Calculated properties

At the Boltzmann equation in r²SCAN level, Hg2SrF8 (I422) shows a mean ratio of phonon line width to phonon frequency at 300 K (DFT-BTE, r2SCAN) of 13.36 %.